ScPd2Cd in #225 was studied in DFT (r2SCAN), where its abs. cross section per particle volume (small sphere in water, 400–700 nm) equals 22 μm²/μm³ and its abs. cross section per particle volume (small sphere in water, 700–1350 nm) equals 8.6 μm²/μm³.
Within DFT (r2SCAN), Pd3Zn3Al2 in #189 is found to have an abs. cross section per particle volume (small sphere in water, 400–700 nm) of 18 μm²/μm³ and an abs. cross section per particle volume (small sphere in water, 700–1350 nm) of 6.6 μm²/μm³.